{"formula": "orthorhombic KHg(CN)₂Cl·H₂O", "sg": "Pnma", "xc": "r2SCAN+rVV10", "vibrational entropy (50 K) [J/(mol K)]": 48, "vibrational entropy (100 K) [J/(mol K)]": 111, "vibrational entropy (200 K) [J/(mol K)]": 209, "vibrational entropy (298 K) [J/(mol K)]": 279, "vibrational entropy (600 K) [J/(mol K)]": 417, "vibrational entropy (1000 K) [J/(mol K)]": 526}
{"formula": "orthorhombic C₈H₅KO₄", "sg": "Pca2₁", "xc": "r2SCAN+rVV10", "vibrational entropy (50 K) [J/(mol K)]": 29, "vibrational entropy (100 K) [J/(mol K)]": 76, "vibrational entropy (200 K) [J/(mol K)]": 157, "vibrational entropy (298 K) [J/(mol K)]": 223, "vibrational entropy (600 K) [J/(mol K)]": 394, "vibrational entropy (1000 K) [J/(mol K)]": 565}
{"formula": "monoclinic LiBH₄·H₂O", "sg": "P2₁/c", "xc": "r2SCAN+rVV10", "vibrational entropy (50 K) [J/(mol K)]": 7.2, "vibrational entropy (100 K) [J/(mol K)]": 26.1, "vibrational entropy (200 K) [J/(mol K)]": 68.4, "vibrational entropy (298 K) [J/(mol K)]": 104.4, "vibrational entropy (600 K) [J/(mol K)]": 190.8, "vibrational entropy (1000 K) [J/(mol K)]": 272.7}
{"formula": "Y2AlSi2", "sg": "Immm", "xc": "r2SCAN", "vibrational entropy (50 K) [J/(mol K)]": 6.5, "vibrational entropy (100 K) [J/(mol K)]": 34.5, "vibrational entropy (200 K) [J/(mol K)]": 92.5, "vibrational entropy (298 K) [J/(mol K)]": 135.5, "vibrational entropy (600 K) [J/(mol K)]": 218.5, "vibrational entropy (1000 K) [J/(mol K)]": 281.0}
{"formula": "orthorhombic ZnInON", "sg": "Pca2₁", "xc": "r2SCAN", "vibrational entropy (50 K) [J/(mol K)]": 7.6, "vibrational entropy (100 K) [J/(mol K)]": 26.4, "vibrational entropy (200 K) [J/(mol K)]": 61.6, "vibrational entropy (298 K) [J/(mol K)]": 90.4, "vibrational entropy (600 K) [J/(mol K)]": 151.6, "vibrational entropy (1000 K) [J/(mol K)]": 200.4}
{"formula": "Ca2Cu2ZrS5", "sg": "C2/m", "xc": "r2SCAN", "vibrational entropy (50 K) [J/(mol K)]": 31, "vibrational entropy (100 K) [J/(mol K)]": 101, "vibrational entropy (200 K) [J/(mol K)]": 226, "vibrational entropy (298 K) [J/(mol K)]": 314, "vibrational entropy (600 K) [J/(mol K)]": 481, "vibrational entropy (1000 K) [J/(mol K)]": 607}
{"formula": "monoclinic copper difluoride (CuF2)", "sg": "P2₁/c", "experimental value": "standard entropy 77.4 J/(mol K) (monoclinic, 298 K)", "xc": "r2SCAN", "vibrational entropy (50 K) [J/(mol K)]": 5.4, "vibrational entropy (100 K) [J/(mol K)]": 20.1, "vibrational entropy (200 K) [J/(mol K)]": 50.1, "vibrational entropy (298 K) [J/(mol K)]": 73.5, "vibrational entropy (600 K) [J/(mol K)]": 121.5, "vibrational entropy (1000 K) [J/(mol K)]": 158.7}
{"formula": "B2 ScRh", "sg": "Pm-3m", "xc": "r2SCAN", "vibrational entropy (50 K) [J/(mol K)]": 4.2, "vibrational entropy (100 K) [J/(mol K)]": 18.4, "vibrational entropy (200 K) [J/(mol K)]": 44.2, "vibrational entropy (298 K) [J/(mol K)]": 62.2, "vibrational entropy (600 K) [J/(mol K)]": 95.8, "vibrational entropy (1000 K) [J/(mol K)]": 121.2}
{"formula": "rhombohedral Sr₃FeScO₆", "sg": "R-3c", "xc": "r2SCAN+U", "vibrational entropy (50 K) [J/(mol K)]": 13, "vibrational entropy (100 K) [J/(mol K)]": 59, "vibrational entropy (200 K) [J/(mol K)]": 162, "vibrational entropy (298 K) [J/(mol K)]": 245, "vibrational entropy (600 K) [J/(mol K)]": 419, "vibrational entropy (1000 K) [J/(mol K)]": 554}
{"formula": "half-Heusler NdPdBi", "xc": "r2SCAN+rVV10", "vibrational entropy (50 K) [J/(mol K)]": 19.8, "vibrational entropy (100 K) [J/(mol K)]": 54.9, "vibrational entropy (200 K) [J/(mol K)]": 101.4, "vibrational entropy (298 K) [J/(mol K)]": 130.2, "vibrational entropy (600 K) [J/(mol K)]": 181.8, "vibrational entropy (1000 K) [J/(mol K)]": 219.9}
{"formula": "La2AgGaSe5", "sg": "Cmc21", "xc": "r2SCAN+rVV10", "vibrational entropy (50 K) [J/(mol K)]": 59.4, "vibrational entropy (100 K) [J/(mol K)]": 153.9, "vibrational entropy (200 K) [J/(mol K)]": 286.2, "vibrational entropy (298 K) [J/(mol K)]": 371.7, "vibrational entropy (600 K) [J/(mol K)]": 525.6, "vibrational entropy (1000 K) [J/(mol K)]": 639.0}
{"formula": "rhombohedral CaAl₂O(BO₃)₂", "sg": "R-3c", "xc": "r2SCAN", "vibrational entropy (50 K) [J/(mol K)]": 10, "vibrational entropy (100 K) [J/(mol K)]": 42, "vibrational entropy (200 K) [J/(mol K)]": 113, "vibrational entropy (298 K) [J/(mol K)]": 176, "vibrational entropy (600 K) [J/(mol K)]": 330, "vibrational entropy (1000 K) [J/(mol K)]": 466}
{"formula": "cubic CuSc₅Te₈", "sg": "F-43m", "xc": "r2SCAN+rVV10", "vibrational entropy (50 K) [J/(mol K)]": 92, "vibrational entropy (100 K) [J/(mol K)]": 232, "vibrational entropy (200 K) [J/(mol K)]": 434, "vibrational entropy (298 K) [J/(mol K)]": 566, "vibrational entropy (600 K) [J/(mol K)]": 804, "vibrational entropy (1000 K) [J/(mol K)]": 981}
{"formula": "Ca3BiAs", "sg": "Pmmn", "xc": "r2SCAN+rVV10", "vibrational entropy (50 K) [J/(mol K)]": 29.5, "vibrational entropy (100 K) [J/(mol K)]": 78.0, "vibrational entropy (200 K) [J/(mol K)]": 149.5, "vibrational entropy (298 K) [J/(mol K)]": 196.5, "vibrational entropy (600 K) [J/(mol K)]": 281.5, "vibrational entropy (1000 K) [J/(mol K)]": 345.0}
{"formula": "LaRh(BO3)2", "sg": "R-3", "xc": "r2SCAN", "vibrational entropy (50 K) [J/(mol K)]": 13, "vibrational entropy (100 K) [J/(mol K)]": 45, "vibrational entropy (200 K) [J/(mol K)]": 110, "vibrational entropy (298 K) [J/(mol K)]": 166, "vibrational entropy (600 K) [J/(mol K)]": 296, "vibrational entropy (1000 K) [J/(mol K)]": 411}
{"formula": "tetragonal Ta₉VO₂₅", "sg": "I-4", "xc": "r2SCAN", "vibrational entropy (50 K) [J/(mol K)]": 49, "vibrational entropy (100 K) [J/(mol K)]": 175, "vibrational entropy (200 K) [J/(mol K)]": 458, "vibrational entropy (298 K) [J/(mol K)]": 696, "vibrational entropy (600 K) [J/(mol K)]": 1211, "vibrational entropy (1000 K) [J/(mol K)]": 1631}